Computed values

tetragonal AuRb₅O₂Te (P4/mmm) / PBEsol+D3 / cell volume (9 atoms) 292.5 Å³
trigonal GaInNAs (P3m1) / PBE+D3(BJ) / cell volume V 77.29 Å³ / number of formula units Z 1
tetragonal SnPdNi (I4/mmm) / PBEsol / cell volume V (Z = 4) 189.1 Å³
rhombohedral IrRbS₂ (R3m) / LDA / unit cell volume (hexagonal axes) 240.5 Å³ / number of formula units Z 3 / volume per atom 20.04 Å³
rhombohedral Li₂KP (R3̄m) / PBEsol / unit cell volume (hexagonal axes) 257.8 Å³ / number of formula units Z 3 / volume per atom 21.48 Å³
tetragonal TiTlAuAg₂O₄ (P4̄2m) / PBEsol / unit cell volume (9 atoms) 170.8 Å³
orthorhombic ordered HgSi₀.₂₅Ge₀.₇₅ (Pmm2) / PBEsol / volume of the conventional unit cell (8 atoms) 211.4 Å³ / volume per atom 26.43 Å³
tetragonal GaPt₆Sc (P4/mmm) / HSE06 / unit-cell volume (8 atoms) 122.0 Å³
ThTc2Ru2B4 (P42) / PBEsol / cell volume (18 atoms) 225.7 Å³ / volume per atom 12.54 Å³
Ti2MoNi (Fm-3m) / LDA / cell volume 218.1 Å³ / number of formula units Z 4 / volume per atom 13.63 Å³
orthorhombic HgHo₄S₂ (Cmcm) / r2SCAN / volume of the unit cell (Z = 4) 672.0 Å³ / volume per atom 24.00 Å³
ScAuGe (P63mc) / r2SCAN / cell volume V (Z = 2) 111.9 Å³ / volume per atom 18.65 Å³